DFT results

Calculations on Ta4W4NiSe [#129] with r²SCAN+rVV10 yield a unit-cell volume of 332.4 Å³ and a number of formula units Z of 2.
With DFT (r2SCAN), we obtain for Mn3Fe3Si2P [#189] a cell volume (Z = 1) of 105.9 Å³ and a volume per atom of 11.77 Å³.
Calculations on HfNi4P2 [#136] with DFT (r2SCAN) yield a conventional cell volume (14 atoms) of 166.4 Å³ and a volume per atom of 11.88 Å³.
Calculations on AgHSe [#39] with SCAN+rVV10 yield a unit cell volume of 238.6 Å³, a number of atoms in the cell of 12 and a volume per atom of 19.88 Å³.
With DFT (PBEsol), we obtain for Pd3Se [Cmcm] a conventional cell volume of 254.0 Å³ and a number of formula units Z of 4.
With DFT (LDA), we obtain for SrPtO3 [#63] a unit cell volume of 238.3 Å³ and a number of formula units Z of 4.
With DFT (LDA), we obtain for Ta2WRu [#216] a unit-cell volume (16 atoms) of 247.9 Å³.
Calculations on In2B2N3P [#8] with DFT (PBE) yield a cell volume (Z = 2) of 199.2 Å³.
Calculations on Ba3SrAg8Si4S16 [#16] with r²SCAN+rVV10 yield a unit-cell volume of 716.5 Å³ and a number of formula units Z of 1.
Calculations on InSc2AlO6 [#8] with DFT (PBEsol) yield a unit cell volume of 230.0 Å³ and a number of formula units Z of 2.
Calculations on TiSiO4 (titanium orthosilicate) [#3] with DFT (r2SCAN) yield a volume of the unit cell (18 atoms) of 277.3 Å³.
With DFT (r2SCAN), we obtain for BaSc2OsGe [#129] a cell volume V (Z = 2) of 242.6 Å³.
Calculations on WTaSi2 [P-6m2] with DFT (PBEsol) yield a conventional cell volume of 60.60 Å³ and a number of atoms in the cell of 4.
With DFT (r2SCAN), we obtain for Mg4NiTl [#97] a cell volume (Z = 2) of 241.3 Å³ and a volume per atom of 20.11 Å³.
With non-SCC DFTB (tight binding), we obtain for Si2CN4 [Aea2] a volume of the conventional unit cell (28 atoms) of 331.2 Å³ and a volume per atom of 11.83 Å³.
With DFT (r2SCAN), we obtain for cubic calcium stannate a unit cell volume (5 atoms) of 65.13 Å³.
Calculations on Y3NbO7 [C2221] with DFT (r2SCAN) yield a unit-cell volume (Z = 4) of 585.2 Å³.
Calculations on Ga2C [P-1] with DFT (r2SCAN) yield a cell volume V of 1046 Å³ and a number of atoms in the cell of 72.
Calculations on Hf3TaP4 [#156] with DFT (PBEsol) yield a unit-cell volume of 137.3 Å³ and a number of formula units Z of 1.
With DFT (r2SCAN), we obtain for Ba2SrLaO4 [#12] a conventional cell volume (16 atoms) of 302.9 Å³.
Calculations on CaPdAs [#187] with DFT (LDA) yield a unit-cell volume of 59.10 Å³ and a number of atoms in the cell of 3.
Calculations on CsMn4Sb3 [#123] with r²SCAN+rVV10 yield a unit cell volume of 222.9 Å³ and a number of formula units Z of 1.
Calculations on Cu8Al [#139] with optPBE-vdW yield a unit-cell volume (Z = 2) of 223.3 Å³.
Calculations on Sc4SnN3 [#194] with DFT (r2SCAN) yield a volume of the unit cell (Z = 2) of 225.1 Å³ and a volume per atom of 14.07 Å³.